Calculated properties

formula, space group, case, functional, calculated E_gap [eV]
cubic Nb6PtAl, Pm-3, -, r²SCAN, 0.00
monoclinic NaPO3, C2, -, HSE, 7.09
HfHg, P4/nmm, -, r²SCAN, 0.00
trigonal MgTi2CN2, P-3m1, -, r²SCAN+rVV10, 0.00
rhombohedral AlBiPo, R-3m, -, r²SCAN+rVV10, 0.00
rhombohedral BaHf(BO3)2, R-3, -, r²SCANh, 6.38
rhombohedral LiYTe2, R-3m, -, HSE06@PBE, 1.53
L12 ScAl3, -, -4.5% isotropic strain within the (110) plane, r²SCAN, 0.00